{"compound": "MoAs2", "space_group": "P63/mmc", "method": "TASK", "calculated band-gap energy [eV]": 0.0, "experiment": "MoAs2 (C2/m): band gap 0 eV (a metal, no gap)"}
{"compound": "ScVO4", "space_group": "Cmcm", "method": "r²SCAN", "frequency of the lowest Γ-point optical mode (negative values denote imaginary frequencies) [cm^-1]": 141.6, "mean clamped-ion dielectric constant": 4.125, "orientationally averaged refractive index in the long-wavelength limit": 2.031}
{"compound": "AlxGa1−xN (x = 0.3125)/AlxGa1−xN (x = 0.6875) heterostructure, strained to AlN (0001)", "method": "HSE06 with spin–orbit coupling", "remark": "this method failed a lab check: barrier for holes", "valence-band offset (Al0.3125Ga0.6875N minus Al0.6875Ga0.3125N) [eV]": 0.335}
{"compound": "LiTaOsGe", "space_group": "F-43m", "method": "PET-OMat-S+D3(BJ) (machine-learned potential)", "frequency of the lowest Γ-point optical mode (negative values denote imaginary frequencies) [cm^-1]": 179.1}
{"compound": "B20 FeGe", "method": "r²SCAN0", "heat of formation [eV per atom]": 0.2}
{"compound": "Ti2In5", "space_group": "P4/mbm", "method": "r²SCAN", "remark": "without LO-TO splitting", "maximum zone-center phonon frequency (no LO-TO splitting) [cm^-1]": 232}
{"compound": "In4AlAs5", "space_group": "I-4m2", "system": "on the lattice of In4AlP5", "method": "PBEsol", "remark": "doubtful", "mean clamped-ion dielectric constant": 12.26, "orientationally averaged refractive index in the long-wavelength limit": 3.501}
{"compound": "Ti2Au2In", "space_group": "P4/mbm", "method": "r²SCAN", "interband ε2 averaged over 800–2500 nm": 41}
{"compound": "SrFeSi4O10", "space_group": "P4/ncc", "method": "r²SCAN+U", "volume magnetization μ0M [T]": 0.21}
{"compound": "RbMg2TlBi2", "space_group": "P4mm", "method": "r²SCAN+rVV10 shifted to the HSE06 gap", "calculated absorption edge offset above Eg [eV]": 0.48, "threshold energy for direct absorption of 10 per micrometer [eV]": 1.43, "α_direct at λ = 589 nm [per μm]": 49, "ideal solar cell efficiency for a 0.5 μm thick absorber with direct absorption only [%]": 15.1}
{"compound": "CeOs4P12", "space_group": "Im-3", "method": "r²SCAN", "Pugh ratio (K/G)": 1.43, "vl [km s⁻¹]": 6.75, "shear-wave speed cs [km s⁻¹]": 4.05, "average elastic wave velocity vm [km s⁻¹]": 4.48, "Debye temperature (ΘD) [K]": 535, "lower limit of lattice thermal conductivity [W/mK]": 1.3}
{"compound": "Ba2Sr2Mg3", "space_group": "R-3m", "method": "r²SCAN", "absorption cross section per unit volume of a small sphere in water from 400 to 700 nm [μm²/μm³]": 39, "absorption cross section per unit volume of a small sphere in water from 700 to 1350 nm [μm²/μm³]": 10}
{"compound": "Au2In4Sn", "space_group": "I4mm", "method": "PET-OMat-S (machine-learned potential)", "remark": "without LO-TO splitting", "maximum zone-center phonon frequency (no LO-TO splitting) [cm^-1]": 100}
{"compound": "Ca3Cu3Ge", "space_group": "C2/m", "method": "r²SCAN", "heat of formation [eV per atom]": -0.3}
{"compound": "RbH2PO4", "space_group": "I-42d", "method": "r²SCAN", "distance to the convex hull [meV/atom]": 10, "cohesive energy (E_coh) [eV per atom]": 4.47, "density ρ [g/cc]": 2.91, "experiment": "density 2.8 g/cm³ (tetragonal, single crystal, 298 K)"}
{"compound": "CaIrPtSiGe", "space_group": "P2_1/m", "system": "SL with (m, n) = (2, 2)", "method": "HSE06", "heat of formation [eV per atom]": -0.9}
{"compound": "Ba3ScAs3", "space_group": "P2_1/c", "method": "r²SCAN+rVV10", "heat of formation [eV per atom]": -1.4}
{"compound": "Li6FeCl8", "space_group": "I4/mmm", "method": "r²SCAN+U and HSE06", "frequency of the most intense IR-active phonon [cm^-1]": 193, "highest infrared intensity among the vibrational modes [km/mol]": 2819, "total IR intensity [km/mol]": 4609, "highest polar longitudinal optical phonon frequency [cm^-1]": 374}
{"compound": "Sr4CaMn2O6S2", "space_group": "P-4m2", "method": "r²SCAN", "bulk modulus K [GPa]": 88}
{"compound": "LaIr2GaP", "space_group": "P4/nmm", "method": "r²SCAN", "interband ε2 at 3 eV": 14, "interband ε2 at 5 eV": 8.2}
{"compound": "Al", "space_group": "Fm-3m", "method": "PBEsol", "transverse sound velocity vt of the polycrystalline aggregate [km s⁻¹]": 3.567, "elastic Debye temperature θD [K]": 469.4, "experiment": "transverse speed of sound 3100 m/s (fcc, 293 K), Debye temperature 395 K (fcc)"}
{"compound": "YAlAs2", "space_group": "P2_1/c", "method": "r²SCAN+rVV10", "density ρ [g/cc]": 4.62, "energy relative to competing phases [meV/atom]": 243, "cohesive energy (E_coh) [eV per atom]": 4.53}
{"compound": "SrAl2Po4", "space_group": "Cccm", "method": "r²SCAN+rVV10", "3p-projected electron count per Al site in the occupied bands": 1.8, "mean energy of the filled aluminum 3p states measured from the valence band edge [eV]": -4.46, "6p-projected electron count per Po site in the occupied bands": 4.6, "mean energy of the filled polonium 6p states measured from the valence band edge [eV]": -2.02}
{"compound": "RbSr2Ca3", "space_group": "P4/mmm", "method": "PBEsol", "stiffness matrix element C33 [GPa]": 16.43, "stiffness matrix element C44 [GPa]": 9.04, "Drude plasma energy ħω_p along the c axis [eV]": 2.060, "direction-averaged resistivity scaling figure of merit (ρ0λ) [10⁻¹⁶ Ω m²]": 29.16, "ρλ figure of merit for c-axis transport [10⁻¹⁶ Ω m²]": 35.08, "Poisson's ratio (Voigt–Reuss–Hill average)": 0.266}
{"compound": "Hf4AlC2Te", "space_group": "P-6m2", "system": "(11-20) facet, 5.0 Å thick film", "method": "HSE06", "N(E) within ~0.2 eV of EF [states/eV per atom]": 0.476}
{"compound": "Rh3Ga", "space_group": "P6_3/mmc", "method": "PET-MAD-S 1.6 (machine-learned potential)", "mean atomic volume [Å³ per atom]": 14}
{"compound": "RbHgF3", "space_group": "Pnma", "method": "HSE06", "calculated smallest valence-to-conduction band separation at the same k-point [eV]": 2.61}
{"compound": "CuSbF6", "space_group": "Fm-3m", "method": "r²SCAN", "remark": "has imaginary modes", "wavenumber of the most imaginary phonon mode [cm^-1]": -29}
{"compound": "SrAu2Sn", "space_group": "Pnma", "system": "119Sn Mössbauer spectrum", "method": "r²SCAN", "δ(Sn) relative to CaSnO3 or SnO2 [mm/s]": 1.90, "quadrupole splitting (QS) at the Sn site [mm/s]": -0.62, "zz component of the Sn electric-field-gradient tensor in its principal axis system [×10²¹ V/m²]": 7.04, "asymmetry parameter η of the Sn EFG tensor": 0.66}
{"compound": "Ba2BiInSe5", "space_group": "Cmc21", "method": "r²SCAN+rVV10", "elastic tensor component C44 [GPa]": 18.0, "elastic tensor component C55 [GPa]": 34.4, "elastic tensor component C66 [GPa]": 22.9}
{"compound": "SrSi6", "space_group": "Cmcm", "method": "r²SCAN", "Sr-projected mean phonon frequency [cm^-1]": 100, "Si-projected mean phonon frequency [cm^-1]": 279}
{"compound": "Sc2MgZrC", "space_group": "P4/mmm", "method": "r²SCAN", "bulk modulus K [GPa]": 99}